Simulation summary

## AgTa2F12 (space group P-1, No. 2)
r2SCAN+rVV10 results
elastic modulus c45: -2.1 GPa
elastic modulus c46: -0.9 GPa
elastic modulus c56: -3.0 GPa

## Pd5AgSi (space group P4/mmm, No. 123)
r²SCAN results
elastic modulus c11: 216 GPa
elastic modulus c12: 151 GPa
elastic modulus c13: 129 GPa
elastic modulus c33: 220 GPa
elastic modulus c44: 50.0 GPa
elastic modulus c66: 87.8 GPa

## Ti2Mo (space group C2/m)
r²SCAN results
elastic modulus c44: 39.5 GPa
elastic modulus c55: 56.3 GPa
elastic modulus c66: 71.5 GPa
elastic modulus c15: 8.4 GPa
elastic modulus c25: -13.5 GPa
elastic modulus c35: -5.3 GPa

## ScCoCuSi2 (space group I-4m2, No. 119)
r²SCAN results
elastic modulus c11: 219 GPa
elastic modulus c12: 83.1 GPa
elastic modulus c13: 98.8 GPa
elastic modulus c33: 272 GPa
elastic modulus c44: 89.1 GPa
elastic modulus c66: 87.1 GPa

## Ba2SrSnSe4 (space group P2/m, No. 10)
r2SCAN+rVV10 results
elastic modulus c44: 36.0 GPa
elastic modulus c55: 36.4 GPa
elastic modulus c66: 26.1 GPa
elastic modulus c15: -13.9 GPa
elastic modulus c25: 13.9 GPa
elastic modulus c35: 0.8 GPa

## Ti2Ni3Ir3 (space group Pmmm, No. 47)
r²SCAN results
elastic modulus c11: 374 GPa
elastic modulus c12: 207 GPa
elastic modulus c13: 195 GPa
elastic modulus c22: 399 GPa
elastic modulus c23: 178 GPa
elastic modulus c33: 378 GPa

## C6H8O6U (space group P-1)
r2SCAN+rVV10 results
elastic modulus c24: 6.6 GPa
elastic modulus c25: 1.5 GPa
elastic modulus c26: 27.0 GPa
elastic modulus c34: 1.5 GPa
elastic modulus c35: 1.9 GPa
elastic modulus c36: 2.2 GPa

## Ba2MnAs2 (space group Ibam, No. 72)
r2SCAN+rVV10 results
elastic modulus c44: 14.7 GPa
elastic modulus c55: 22.5 GPa
elastic modulus c66: 16.7 GPa

## NaBe2AsH2 (space group P21/m)
r²SCAN results
elastic modulus c46: 4.3 GPa

## LaRh6Ge3As (space group P-6m2, No. 187)
r²SCAN results
elastic modulus c11: 298 GPa
elastic modulus c12: 124 GPa
elastic modulus c13: 147 GPa
elastic modulus c33: 272 GPa
elastic modulus c44: 89.9 GPa

## 6H-cadmium(II) iodide (space group P-3m1, No. 164)
r2SCAN+rVV10 results
elastic modulus c11: 45.2 GPa
elastic modulus c12: 17.4 GPa
elastic modulus c13: 8.5 GPa
elastic modulus c33: 22.7 GPa
elastic modulus c44: 5.8 GPa
elastic modulus c14: -0.3 GPa

## GaWMoO6 (space group Pc, No. 7)
r2SCAN+U results
elastic modulus c11: 314 GPa
elastic modulus c12: 210 GPa
elastic modulus c13: 182 GPa
elastic modulus c22: 311 GPa
elastic modulus c23: 181 GPa
elastic modulus c33: 403 GPa